amorphous aluminum hafnium lanthanum oxide (Al₀.₄₇Hf₀.₃₆La₀.₁₇O₁.₆₈) was studied in r²SCAN+rVV10 (remark: a learned potential made the glass; this method failed its lab check; its conductivities tend to be low), where its Allen-Feldman thermal conductivity (600 K) equals 0.971 W/(m K).

Within r²SCAN+rVV10 with HSE06 band edges, a vacant Te site in HgZn₂Te₃ (Cc) (site 4a at 0.14 0.09 0.39) is found to have a zero phonon line (electron capture at charge -1) of 0.77 eV, a relaxation energy (electron capture at charge -1) of 0.77 eV, a mean phonon energy (electron capture at charge -1) of 8 meV, a lower bound on the Huang Rhys factor (electron capture at charge -1) of 101.3 and a classical barrier to nonradiative capture (electron capture at charge -1) of 0.00 eV.

Within r2SCAN, BaCrN₂ (Cmce) is found to have an elastic constant (C44) of 25.2 GPa, an elastic constant (C55) of 15.5 GPa and an elastic constant (C66) of 11.0 GPa.

Sr on Rb's site in Rb2PdF6 (Fm-3m) was studied in HSE06 (remark: further charges may be stable), where its transition level above valence band (+1/0) equals 3.36 eV and its transition level below conduction band (+1/0) equals 1.25 eV.